Q: What does r2SCAN with HSE06 band edges give for the crystalline Ru$_{3}$Re/a-HfO$_{2}$ interface, with 7 interfacial O atoms per nm² (remark: a learned potential made the glass; doubtful)?
A: The barrier height Φ$_{Bp}$ is 2.534 eV.

Q: What does r2SCAN+rVV10 with HSE06 band edges give for monolayer Bi2Se3 on PdBi2 (remark: this method failed a lab check: a barrier's change between two contacts, against spectra)?
A: The barrier height Φ$_{Bp}$ is 1.77 eV.

Task: estimate the r2SCAN with HSE06 band edges result for the Pb$_{3}$W/a-Al$_{2}$O$_{3}$ interface (remark: a learned potential made the glass; doubtful).
Answer: barrier height Φ$_{Bp}$ 4.263 eV

Q: What does r2SCAN with HSE06 band edges give for the FeZn/a-ZrO$_{2}$ interface (remark: a learned potential made the glass; doubtful)?
A: The barrier height Φ$_{Bp}$ is 4.072 eV.

Task: estimate the r2SCAN+rVV10 with HSE06 band edges result for the Bi$_{2}$Se$_{3}$ monolayer/Pb(111) interface (remark: this method failed a lab check: a barrier's change between two contacts, against spectra).
Answer: barrier height Φ$_{Bp}$ 1.75 eV

Task: estimate the r2SCAN+rVV10 with HSE06 band edges result for the BiOI monolayer/VS$_{2}$ interface (remark: this method failed a lab check: a barrier's change between two contacts, against spectra).
Answer: barrier height Φ$_{Bp}$ 1.26 eV

Task: estimate the r2SCAN with HSE06 band edges result for crystalline Ru3Zn on amorphous HfO2 (remark: a learned potential made the glass; doubtful).
Answer: barrier height Φ$_{Bp}$ 3.421 eV

Task: estimate the r2SCAN with HSE06 band edges result for the Sb$_{3}$Pb/a-SiO$_{2}$ interface (remark: a learned potential made the glass; doubtful).
Answer: barrier height Φ$_{Bp}$ 5.238 eV

Task: estimate the r2SCAN with HSE06 band edges result for the crystalline VWN$_{2}$/a-HfSiO$_{4}$ interface, with 7 interfacial O atoms per nm² (remark: a learned potential made the glass; doubtful).
Answer: barrier height Φ$_{Bp}$ 2.762 eV

Task: estimate the r2SCAN with HSE06 band edges result for the HfTa/a-Al$_{2}$O$_{3}$ interface (remark: a learned potential made the glass; doubtful).
Answer: barrier height Φ$_{Bp}$ 4.69 eV

Q: What does r2SCAN with HSE06 band edges give for the crystalline RhW/a-HfO$_{2}$ interface, with 7 interfacial O atoms per nm² (remark: a learned potential made the glass; doubtful)?
A: The barrier height Φ$_{Bp}$ is 2.635 eV.

Q: What does r2SCAN with HSE06 band edges give for largely disordered AlCu on amorphous ZrO2 with 4.5 O/nm² between them (remark: a learned potential made the glass; doubtful)?
A: The barrier height Φ$_{Bp}$ is 4.114 eV.

Q: What does r2SCAN with HSE06 band edges give for the Al$_{3}$La/a-HfO$_{2}$ interface (remark: a learned potential made the glass; doubtful)?
A: The barrier height Φ$_{Bp}$ is 4.508 eV.

Task: estimate the r2SCAN with HSE06 band edges result for the Mo$_{3}$Co/a-HfO$_{2}$ interface (remark: a learned potential made the glass; doubtful).
Answer: barrier height Φ$_{Bp}$ 3.944 eV

Q: What does r2SCAN with hybrid band edges give for a-Ti$_{0.8}$Al$_{0.2}$O$_{1.9}$ in contact with MoSe$_{2}$ monolayer (remark: a learned potential made the glass; this method failed its lab check)?
A: The valence band offset (barrier for holes) is 2.815 eV.

Task: estimate the r2SCAN with hybrid band edges result for a-Zr$_{0.9}$Si$_{0.1}$O$_{2}$ in contact with GaN (remark: a learned potential made the glass).
Answer: valence band offset (barrier for holes) 1.161 eV